DFT results

[DFT-r2SCAN] CsAcPdO3 (C2/m, #12): actinium 5f occupation number per atom = 0.5, normalized first moment of the occupied Ac 5f projected density of states about the VBM = -2.56 eV, oxygen 2p occupation number per atom = 4.8, normalized first moment of the occupied O 2p projected density of states about the VBM = -2.69 eV
[DFT-r2SCAN] BaSrTiO4 (I4mm, #107): u_rms of O along c at 298 K = 0.085 angstrom, rms displacement of O perpendicular to c at 298 K = 0.094 angstrom
[DFT-r2SCAN] CoNi2 (I4/mmm, #139): net magnetic moment μ = 1.08 μ_B/atom
[r2SCAN+rVV10] PtSnSe4 (C2/m, #12): energy above the hull (EAH) = 7 meV/atom, cohesive energy per atom = 3.86 eV atom⁻¹, crystal density = 7.33 g/cm³, formation energy per atom including spin-orbit coupling = -0.459 eV atom⁻¹
[DFT-r2SCAN] KPrF4 (Pnma, #62): bulk modulus of elasticity = 61.7 GPa
[DFT-PBEsol] TiSnTe4 (I-4, #82): softest optical mode frequency at q = 0 (negative if unstable) = 30.47 cm^-1
[DFT-r2SCAN] Zr2NiN (Cmcm, #63): ΔH_f = -1.11 eV atom⁻¹
[MACE-MPA-0 (machine-learned potential)] In2Te (R-3m, #166), under 4 GPa (remark: without LO-TO splitting): maximum zone-center phonon frequency (no LO-TO splitting) = 132 cm^-1
[DFT-r2SCAN] YScMg4 (C2/m): energy above the hull (EAH) = 41 meV/atom, cohesive energy per atom = 2.54 eV atom⁻¹, crystal density = 2.61 g/cm³
[DFT-r2SCAN] TbPtAs (P63/mmc): average volume per atom = 20.2 A^3/atom
[DFT-r2SCAN] Ta2O3(SO3)2 (P2_1/c, #14): electron effective mass in a direction tilted 3 degrees from the a axis = 3.7 m_0, electron m* (∥ b) = 4.9 m_0, m_e* at 3° from the ab-plane normal = 11 m_0
[DFT-r2SCAN] Ba2AgAu4Ge3 (P-4m2, #115): imaginary part of the interband dielectric function at 0.5 eV = 70, imaginary part of the interband dielectric function at 0.75 eV = 38, imaginary part of the interband dielectric function at 1 eV = 21, imaginary part of the interband dielectric function at 1.25 eV = 14, imaginary part of the interband dielectric function at 1.5 eV = 16, imaginary part of the interband dielectric function at 2 eV = 20